Calculated properties

According to r2SCAN, Al2GaAs3 [Imm2] has a volume of the conventional unit cell (12 atoms) of 274.0 Å³ and a volume per atom of 22.84 Å³.
According to optPBE-vdW, potassium aluminate (KAlO2) [Pna2_1, no. 33] has a cell volume V (16 atoms) of 239.1 Å³.
At the PET-MAD-S 1.6 (machine-learned potential) level, RbLi2InCl6 [R-3, no. 148] shows a conventional cell volume (hexagonal axes) of 834.2 Å³ and a number of atoms in the cell of 30.
At the r2SCAN level, Na2RuVO6 [Fm-3m, no. 225] shows a volume of the unit cell (Z = 4) of 426.0 Å³.
At the rVV10 level, ordered HfSe1.75S0.25 [Pm, no. 6] shows a unit cell volume of 308.9 Å³, a number of atoms in the cell of 12 and a volume per atom of 25.74 Å³.
According to PBEsol, Sn4CSi3 [Amm2, no. 38] has a volume of the unit cell (Z = 2) of 383.3 Å³ and a volume per atom of 23.96 Å³.
At the TM level, Cd3Be3Se4Te2 [P3m1, no. 156] shows a unit cell volume of 288.7 Å³ and a number of formula units Z of 1.
According to HSE12, TbRu2B2 [I4/mmm, no. 139] has a volume of the conventional unit cell of 148.0 Å³ and a number of formula units Z of 2.
According to PBEsol, CaLaAuCu [P3m1, no. 156] has a unit cell volume (4 atoms) of 102.9 Å³ and a volume per atom of 25.73 Å³.
According to r²SCAN+rVV10, Hf5ZrFeSn2 [Amm2, no. 38] has a cell volume (Z = 2) of 368.9 Å³.
At the SCAN+rVV10 level, In3NbO4 [Imm2] shows a volume of the unit cell of 291.6 Å³, a number of formula units Z of 2 and a volume per atom of 18.22 Å³.
At the OFR2 level, LaOs2Ga2C [P4/mmm, no. 123] shows a volume of the conventional unit cell (Z = 1) of 95.78 Å³ and a volume per atom of 15.96 Å³.
At the SevenNet-0 (machine-learned potential) level, Co2IrSi6 [I4/mmm, no. 139] shows a conventional cell volume (Z = 2) of 248.9 Å³.
According to r2SCAN, Ca2AuTaO6 [P2_1/m, no. 11] has a unit cell volume of 261.8 Å³ and a number of formula units Z of 2.
According to PBEsol, HgTiPt6 [P4/mmm] has a unit cell volume (8 atoms) of 123.3 Å³ and a volume per atom of 15.41 Å³.
According to r2SCAN, Pb2Cd4HfO8 [I4/mmm] has a unit cell volume (Z = 2) of 458.4 Å³ and a volume per atom of 15.28 Å³.
At the MACE-MPA-0 (machine-learned potential) level, Hf2Zr2P3O [Cmmm] shows a volume of the unit cell of 266.3 Å³ and a number of formula units Z of 2.
According to HSEsol, Rb3BP2 [C2/c] has a unit cell volume of 754.6 Å³ and a number of atoms in the cell of 24.
At the LDA level, potassium hexachlorotitanate (K2TiCl6) [Fm-3m, no. 225] shows a cell volume V (Z = 4) of 835.7 Å³ and a volume per atom of 23.21 Å³.
According to GFN1-xTB (tight binding), Ga2AlBAs4 [I-42m] has a conventional cell volume (Z = 2) of 323.7 Å³ and a volume per atom of 20.23 Å³.
According to SCAN, Pb5S2I6 [C2/m, no. 12] has a cell volume V (Z = 2) of 957.8 Å³ and a volume per atom of 36.84 Å³.
According to LDA, CuGeSiP3 [Cm, no. 8] has a unit-cell volume (12 atoms) of 214.8 Å³.
According to HSE06, InGa2BAs4 [Cm, no. 8] has a unit-cell volume (Z = 2) of 345.5 Å³ and a volume per atom of 21.59 Å³.
According to RPBE, perovskite potassium nickel trifluoride [Pm-3m, no. 221] has a conventional cell volume of 71.20 Å³ and a number of formula units Z of 1.